First-principles data

With DFT-r2SCAN, we obtain for orthorhombic Y-Fe-Ni compound YFe2Ni3 (Cmmm) a unit-cell volume of 168.5 Å³ and a number of formula units Z of 2.
With DFT-r2SCAN, we obtain for tetragonal Ba2Zn5Si3 (barium zinc silicide) (P4mm) a unit-cell volume of 206.9 Å³ and a number of atoms in the cell of 10.
With PET-MAD-S 1.6 (machine-learned potential), we obtain for rhombohedral In2B3P2Sb3 (R3m) a unit-cell volume (hexagonal axes, Z = 3) of 636.4 Å³.
With PBE0, we obtain for stishovite (silica) (P4_2/mnm) a unit-cell volume of 46.50 Å³ and a number of formula units Z of 2.